DFT results

DFT-r2SCAN predicts that Ta6NbW3 [P21/m] has a N(E<sub>F</sub>) with SOC of 0.97 per eV per atom and an atomization energy per atom with SOC of 7.48 eV atom⁻¹.
DFT-r2SCAN predicts that Ba<sub>2</sub>Pd<sub>6</sub>SnSi [No. 12] has a N(E<sub>F</sub>) with SOC of 0.42 per eV per atom.
DFT-r2SCAN gives ScHf<sub>2</sub>Ga<sub>9</sub> [No. 123] a N(E<sub>F</sub>) with SOC of 0.29 per eV per atom.
DFT-r2SCAN gives Ta<sub>4</sub>MoC<sub>4</sub> [No. 87] a N(E<sub>F</sub>) with SOC of 0.23 per eV per atom.